First-principles data

| crystal | symmetry | method | reflectance (λ = 450 nm) [%] | reflectance (λ = 550 nm) [%] | reflectance (λ = 633 nm) [%] | reflectance (λ = 650 nm) [%] |
|---|---|---|---|---|---|---|
| La6CoRuSn2 | #139 | r2SCAN meta-GGA | 51 | 50 | 49 | 49 |
| Mg4Pt5Zn | #123 | r2SCAN meta-GGA | 57 | 59 | 64 | 64 |